OFR2 gives FeTi2Ga2 (P4/mbm) (+1.5% biaxial strain in the (001) plane) a density of states within about 0.2 eV of the Fermi energy of 0.613 states/eV per atom, a spin polarization around the Fermi energy of 5.98 % and a largest on-site spin moment of 2.031 Bohr magnetons.

HSE06+SOC gives electrons in Li3VO4·6H2O (R3) (remark: The electrons are so heavy that they may hop rather than move in bands, which the calculation assumes) a thermoelectric power at 600 K and a carrier density of 1e+18 cm⁻³ of -822 μV K⁻¹, a thermoelectric power at 600 K and a carrier density of 1e+19 cm⁻³ of -624 μV K⁻¹, a thermoelectric power at 600 K and a carrier density of 1e+20 cm⁻³ of -425 μV K⁻¹ and a thermoelectric power at 600 K and a carrier density of 1e+21 cm⁻³ of -223 μV K⁻¹.

r2SCAN predicts that Zr4InSi (P4/mcc) has an average volume of zirconium atoms by Bader partitioning of 19.5 Å^3, an average volume of indium atoms by Bader partitioning of 26.1 Å^3 and an average volume of silicon atoms by Bader partitioning of 22.8 Å^3.

r²SCAN+rVV10 predicts that TlGeAsTe3 (P21/m) has an electric field gradient V_zz at Tl of 6.96 ×10²¹ V/m², a η_Q(Tl) of 0.99, an electric field gradient V_zz at Ge of -5.48 ×10²¹ V/m², a η_Q(Ge) of 0.48, an unsigned quadrupole coupling constant (QCC) of Ge of 26.0 MHz and a highest Ge NQR frequency of 4.25 MHz.

r²SCAN+SOC predicts that conduction electrons in orthorhombic MoZnTeO₆ (P2₁2₁2, No. 18) has a thermoelectric power at 300 K and a carrier density of 1e+18 cm⁻³ of -645 μV K⁻¹, a thermoelectric power at 300 K and a carrier density of 1e+19 cm⁻³ of -447 μV K⁻¹, a thermoelectric power at 300 K and a carrier density of 1e+20 cm⁻³ of -256 μV K⁻¹ and a thermoelectric power at 300 K and a carrier density of 1e+21 cm⁻³ of -97 μV K⁻¹.

r²SCAN+SOC predicts that orthorhombic ZnBiAgO₄ (Imma, No. 74) (remark: The undoped crystal's own electrons and holes change the coefficient by 10 μV/K or more up to 10²¹ per cm³ at 300 K, up to 10²¹ at 600 K and up to 10²¹ at 900 K, and the second set's often at heavier doping and lower temperature too. Those values, of which some even have their sign reversed, hang on the overlap, and on giving electrons and holes the same relaxation time. r2SCAN can close a real gap. HSE06 gives these bands a gap of 0.37 eV; The holes are so heavy that they may hop rather than move in bands, which the calculation assumes) has an undoped Seebeck coefficient α at 300 K (scattering rate ∝ DOS) of -71 μV K⁻¹, an undoped Seebeck coefficient α at 600 K (scattering rate ∝ DOS) of -69 μV K⁻¹ and an undoped Seebeck coefficient α at 900 K (scattering rate ∝ DOS) of -65 μV K⁻¹.

PBEsol gives tetragonal Cu₂SrGeP (I4mm, No. 107) an intrinsic resistivity at 300 K of 15.2 uOhm cm.

r2SCAN predicts that monoclinic BiAu₆Pd₂ (C2/m, No. 12) has a Pd 4d contribution to N(E_F) in states per eV per Pd atom of 0.30, an Au 5d contribution to N(E_F) in states per eV per Au atom of 0.086, a Bi 6s contribution to N(E_F) in states per eV per Bi atom of 0.057 and a Bi 6p contribution to N(E_F) in states per eV per Bi atom of 0.47.

r²SCAN+U gives tetragonal ordered Sr₂CuW₀.₅Mo₀.₅O₆ (P4/m, No. 83) a magnetic moment of 0.00 μB per atom.

HSE06+SOC gives positive charge carriers (holes) in monoclinic ordered ZnGeAs₁.₅P₀.₅ (C2, No. 5) a thermoelectric power at 300 K and a carrier density of 1e+18 cm⁻³ of 410 μV K⁻¹, a thermoelectric power at 300 K and a carrier density of 1e+19 cm⁻³ of 235 μV K⁻¹, a thermoelectric power at 300 K and a carrier density of 1e+20 cm⁻³ of 104 μV K⁻¹ and a thermoelectric power at 300 K and a carrier density of 1e+21 cm⁻³ of 38 μV K⁻¹.

r2SCAN predicts that monoclinic SrBaSiO₄ (P2₁/m, No. 11) has a convex hull distance ΔE_hull of 67 meV per atom, a cohesion energy of 6.07 eV per atom and a density of 4.72 g/cm³.

PBEsol predicts that trigonal Ga₂MnMo₃C₂ (P3m1, No. 156) has a V/N of 12.4 Å^3/atom.

r²SCAN+rVV10 predicts that Zr₂Ni(101) [I4/mcm]/LaBO₃(101) [Pnma] (remark: this method failed a lab check: work of separation) has an interfacial work of separation of 1.33 J m-2.

r2SCAN predicts that FeBe5 (F-43m) has a real dielectric function ε_1(633 nm) of 2.1 and a dielectric loss factor ε″ at 633 nm wavelength of 17.

r²SCAN+rVV10 with HSE06 band edges predicts that Ama2 Sr2GeSe4(010) on Pn-3m Cu2O(110) has a hole barrier from Sr₂GeSe₄ into Cu₂O of -1.04 eV and an electron barrier from Cu₂O into Sr₂GeSe₄ of -0.354 eV.

r²SCAN+rVV10 gives monoclinic C₂₂H₁₇As (P2₁, No. 4) a number of electrons in occupied 4p states per As atom of 2.9 and a VBM-referenced center of mass of the occupied As 4p partial DOS of -3.00 eV.